Calculated properties

Within r2SCAN+rVV10 with HSE06 band edges, YSi(001) [Cmcm] on a BeSe(110) [F$\bar{4}$3m] substrate (remark: this method failed a lab check: a barrier's change between two metals on one substrate) is found to have an electron barrier of 1.54 eV and a hole barrier of 1.80 eV.
monoclinic Y$_3$Au$_3$Al$_8$ (C2/m, No. 12) was studied in DFT-r2SCAN, where its states at the Fermi level equals 0.45 per eV per atom.
LaMg14Al (P-6m2) was studied in DFT-r2SCAN, where its colour CIELAB (L*) equals 93, its colour CIELAB (a*) equals -1, its colour CIELAB (b*) equals -1 and its colour CIELAB (C*) equals 1.
The point defect Ge$_{\mathrm{Ga}}$ in tetragonal GaAl$_5$As$_6$ (P$\bar{4}$m2, No. 115) (1 of 4 replaced) was studied in DFT-r2SCAN, where its lattice constant a equals 4.028 Å, its lattice constant c equals 17.00 Å, its mean distance from the doped site to its 4 nearest neighbours equals 2.525 Å and its change in volume per atom equals 0.513 %.
cubic K$_3$BiO$_3$ (I$\bar{4}$3m, No. 217) was studied in r2SCAN+rVV10, where its density equals 4.18 g/cm³, its energy above competing phases equals -80 meV/atom and its cohesive energy equals 3.53 eV/atom.
tetragonal Ca$_2$FeRuB$_2$ (P$\bar{4}$m2, No. 115) was studied in r2SCAN+rVV10, where its bulk modulus equals 45 GPa.
Within DFT-HSE06, the point defect F$_{\mathrm{Te}}$ in cubic ZnBe$_3$Te$_4$ (P$\bar{4}$3m, No. 215) is found to have a transition level above valence band (+1/-1) of 1.46 eV and a transition level below conduction band (+1/-1) of 1.25 eV.
AgAuS2 (C2/m) was studied in vdW-DF (remark: doubtful: it relaxed to a cell whose proportions differ from the given one's by over 8%), where its lowest optical phonon at the zone centre (negative if imaginary) equals 50.36 cm⁻¹.
Within DFT-r2SCAN, Ba2LuSbO6 (Fm-3m) is found to have an energy above hull of 0.0 meV/atom, a cohesive energy of 5.75 eV/atom, a density of 7.57 g/cm³ and a formation energy with spin-orbit coupling of -2.950 eV/atom.
Within DFT-r2SCAN, Sc5As4Te (Immm) is found to have a mean phonon frequency (Sc) of 194 cm-1, a mean phonon frequency (As) of 166 cm-1 and a mean phonon frequency (Te) of 124 cm-1.
A self-localized electron in hexagonal Rb$_3$Sb (P6$_3$/mmc, No. 194) was studied in r2SCAN+rVV10 (remark: no self-trapped carrier was found), where its trapping energy equals 0.00 eV.
Electrons in Nb2MoO8 (P1) was studied in r2SCAN + spin-orbit coupling, where its highest power factor over relaxation time (300 K) equals 4.0 ×10¹⁰ W/(m K² s), its highest power factor over relaxation time (600 K) equals 14 ×10¹⁰ W/(m K² s) and its highest power factor over relaxation time (900 K) equals 28 ×10¹⁰ W/(m K² s).